DFT results

r2SCAN predicts that LaSc$_2$ in C2/m has a volume of the unit cell (12 atoms) of 348.1 Å³.
PET-OMat-S+D3(BJ) (machine-learned potential) predicts that 3R-MoSSe has a volume of the unit cell (hexagonal axes) of 166.4 Å³, a number of formula units Z of 3 and a volume per atom of 18.49 Å³.